DFT results

| crystal | space group | method | result |
|---|---|---|---|
| ZrPtSi | Pnma | PBEsol | unit cell volume 192.8 Å³; number of atoms in the cell 12 |
| GaPd2NaSe4 | #59 | HSE06 | unit-cell volume (Z = 2) 357.4 Å³ |
| Ni5CrO8 | R-3m | PBE+U | cell volume (hexagonal axes) 436.8 Å³; number of atoms in the cell 42; volume per atom 10.40 Å³ |
| Ag6GeSO8 | #141 | r2SCAN | volume of the conventional unit cell (64 atoms) 890.3 Å³ |